Calculated properties

HSEsol run on TlGaTe2 (thallium gallium telluride) (space group I4/mcm, tetragonal) finished: net moment = 0.00 μB per atom
rev-vdW-DF2 run on KClO4 (space group I41/a) finished: net moment = 0.00 μB per atom
r2SCAN meta-GGA run on Li2CuP (lithium copper phosphide) (space group P6_3/mmc, hexagonal) finished: net moment = 0.00 μB per atom
r2SCAN meta-GGA run on MnNi6Ge4Si2 (space group P6/mmm) finished: net moment = 0.00 μB per atom
r2SCAN meta-GGA run on Pd3CdPb2 (space group P6/mmm) finished: net moment = 0.00 μB per atom
r²SCAN+rVV10 run on BaPb3Cl8 (space group I4/mmm) finished: net moment = 0.00 μB per atom
r2SCAN meta-GGA run on FeZrF6 (iron zirconium fluoride) (space group R-3, rhombohedral) finished: net moment = 0.00 μB per atom
r2SCAN meta-GGA run on Pd4PbAs3 (palladium lead arsenide) (space group Imm2, orthorhombic) finished: net moment = 0.00 μB per atom
r²SCAN+U run on CrVTcO6 (chromium vanadium technetium oxide) (space group P4_2nm, tetragonal) finished: net moment = 0.67 μB per atom
r2SCAN meta-GGA run on Li9BeGe2 (lithium beryllium germanide) (space group P6/mmm, hexagonal) finished: net moment = 0.00 μB per atom
r2SCAN meta-GGA run on antiperovskite Na3OCl finished: net moment = 0.00 μB per atom
r2SCAN meta-GGA run on CaZn(SCN)4 (space group P-1) finished: net moment = 0.00 μB per atom
r2SCAN meta-GGA run on Pd3Te2 (space group Cmcm) finished: net moment = 0.00 μB per atom
optB86b-vdW run on AsPTe2I2 (space group P3m1, trigonal) finished: net moment = 0.00 μB per atom
r2SCAN meta-GGA run on CoNb2B2H (space group P4/mbm, tetragonal) finished: net moment = 0.00 μB per atom
r²SCAN+rVV10 run on Y8B9F8 (space group Amm2, orthorhombic) finished: net moment = 0.00 μB per atom
r2SCAN meta-GGA run on CeFe2C2 (cerium iron carbide) (space group Fddd, orthorhombic) (remark: the magnetic order is undecided) finished: net moment = 0.11 μB per atom
r2SCAN meta-GGA run on CoIrP (cobalt iridium phosphide) (space group F-43m, cubic) finished: net moment = 0.00 μB per atom
r2SCAN meta-GGA run on CaPbO2 (space group C2/c) finished: net moment = 0.00 μB per atom
HSE06 hybrid DFT run on HfSrBa3Sb2Se3 (space group R3m, rhombohedral) finished: net moment = 0.00 μB per atom
r²SCAN+rVV10 run on HgNbS2 (mercury niobium sulfide) (space group Pmc2_1, orthorhombic) finished: net moment = 0.00 μB per atom
r2SCAN meta-GGA run on intermetallic Zr2Cu3Be14 (space group R-3m, rhombohedral) finished: net moment = 0.00 μB per atom
r²SCAN+rVV10 run on Pb2O3 (lead sesquioxide) (space group Pmn2_1, orthorhombic) finished: net moment = 0.00 μB per atom
r2SCAN meta-GGA run on Li4BH4Cl3 (space group P6_3mc, hexagonal) finished: net moment = 0.00 μB per atom
r2SCAN meta-GGA run on Li3AlN2 (space group I-42d) finished: net moment = 0.00 μB per atom
r2SCAN meta-GGA run on CoNiIn2 (space group P4/mmm), (110) surface, 4.4 Å film finished: net moment = 0.47 μB per atom
r²SCAN+U run on Mn3AsBr3 (space group Pm-3m, cubic) finished: net moment = 0.00 μB per atom
DFT (PBE) run on Ta (tantalum), (110)-oriented film, thickness ≈ 14 Å, Fe substituted for the outermost Ta finished: net moment = 0.70 μB per atom
r²SCAN+D4 run on LiSiON (space group Pca21) finished: net moment = 0.00 μB per atom
r2SCAN meta-GGA run on CaAlF5 (calcium pentafluoroaluminate) (space group C222_1, orthorhombic) finished: net moment = 0.00 μB per atom
r²SCAN+U+rVV10 run on K2NiFeCl6 (potassium nickel iron chloride) (space group P2_1/c, monoclinic) finished: net moment = 0.00 μB per atom
r²SCAN+rVV10 run on TlYSnCl6 (thallium yttrium tin chloride) (space group P3, trigonal) finished: net moment = 0.00 μB per atom